First-principles data

crystal  symmetry  method  result
C20H12N2O4Pb  P-1  r2SCAN+rVV10  ΔE_hull 181 meV/atom; crystal binding energy relative to isolated atoms 5.50 eV per atom; density 2.21 g/cc; formation enthalpy with spin-orbit coupling -0.203 eV per atom
Pb₂Sb₂Te₅  P3̄m1, No. 164  r2SCAN+rVV10  ΔE_hull 10 meV/atom; crystal binding energy relative to isolated atoms 2.98 eV per atom; density 7.17 g/cc; formation enthalpy with spin-orbit coupling -0.236 eV per atom
La₂ReO₅  I4/m, No. 87  r²SCAN  ΔE_hull 0.0 meV/atom; crystal binding energy relative to isolated atoms 6.77 eV per atom; density 7.49 g/cc; formation enthalpy with spin-orbit coupling -3.059 eV per atom
Ba₂LaWO₆  C2/m, No. 12  r2SCAN+U  ΔE_hull 29 meV/atom; density 7.17 g/cc